Q: What does GGA-PBEsol give for In4 P1 S4 Sb3 [Cm]?
A: The cell volume per atom is 25.1 Å³ per atom.

Q: What does r²SCAN give for Ca1 In2 Pd2 [P2_1/m]?
A: The stiffness matrix element C46 is -3.6 GPa.

Q: What does r2SCAN+U give for alpha-NaMnO2 [C2/m] (600 K)?
A: The median phonon group velocity (heat-carrying modes, minimum-κ direction) is 2.4 km s⁻¹ and the median τ of heat-carrying phonons along the direction of lowest κ is 2.5 ps.

Q: What does r²SCAN give for a neutral vacancy on the S sublattice (site 2 of 4) in S4 Se1 Te1 Zn6 [Cm] (cell size N_atoms = 36)?
A: The average displacement of first-nearest-neighbor atoms away from the defect site is -0.082 Å and the displacement d_max of the most displaced host atom is 0.686 Å.

Task: estimate the r²SCAN result for orthorhombic Gd2TiO5.
Answer: gadolinium 5d occupation number per atom 1.2, mean energy of the filled gadolinium 5d states measured from the valence band edge -2.43 eV, gadolinium 4f occupation number per atom 7.1, mean energy of the filled gadolinium 4f states measured from the valence band edge -2.06 eV, titanium 3d occupation number per atom 2.0 and mean energy of the filled titanium 3d states measured from the valence band edge -3.01 eV

Q: What does r²SCAN give for Ga7 Ni16 Sc6 [Fm-3m]?
A: The scandium electric field gradient (V_zz) is 2.20 ×10²¹ V/m², the asymmetry parameter of the electric field gradient at Sc is 0.00, the unsigned quadrupole coupling constant (QCC) of Sc is 11.7 MHz and the highest Sc NQR frequency is 2.51 MHz.

Q: What does r2SCAN+rVV10 and r2SCAN give for Ga2 Mg2 S3 Se2 [P-3m1]?
A: The strongest infrared line wavenumber is 263 cm^-1, the intensity of the strongest IR band is 1419 km/mol, the total IR intensity is 3177 km/mol and the highest polar LO phonon frequency is 462 cm^-1.

Q: What does MACE-MPA-0 (machine-learned potential) give for Ba5 In1 [P4/mmm] (+2.4% isotropic strain within the (100) plane)?
A: The lowest zone-center optical phonon frequency (negative if imaginary) is 24.22 cm^-1.

Q: What does r2SCAN+rVV10 give for Cl6 Ir1 Na1 [C2/c]?
A: The calculated band gap E_g is 0.11 eV.

Task: estimate the r²SCAN result for B3 Ca4 Lu1 O10 [Cm].
Answer: Fröhlich coupling constant α for electrons 2.84, polaron binding energy E_pol (electron) 180 meV, electron polaron effective mass 1.1 m_e and ⟨ħω_LO⟩ 61 meV

Task: estimate the r2SCAN+rVV10 result for P6/mmm AlB2(0001) on 4H SiC(10-10).
Answer: smallest cross-interface atomic separation 1.65 Å and dipole potential step across the interface 0.920 eV

Task: estimate the r2SCAN's bands fitted to HSE06's (with spin-orbit coupling) result for PbBiTe4 [R-3m] (temperature: 600, bands: hse06, carriers: holes, doping: 19).
Answer: HSE06+SOC band gap of the bands used 0.27 eV

Q: What does r²SCAN give for CaAgAuSi2 [I-4m2]?
A: The resistivity–mean free path product along the worst axis is 16.8 ×10⁻¹⁶ Ω m².

Task: estimate the r²SCAN result for Ca2 O5 Sn1 Zn1 [Cmc2_1].
Answer: minimum Zn–O interatomic distance 1.95 Å, minimum Sn–O interatomic distance 2.02 Å and minimum Ca–O interatomic distance 2.29 Å

Task: estimate the r²SCAN result for the (131) Nb1 Rh2 surface [Cmmm] (Nb termination above 4 Rh).
Answer: surface energy γ 2.34 J/m^2

Q: What does r²SCAN give for Al4 Ga3 Pd1 Sr2 [P-4m2]?
A: The unsigned quadrupole coupling constant (QCC) of Pd is 47.1 MHz and the highest Pd NQR frequency is 14.1 MHz.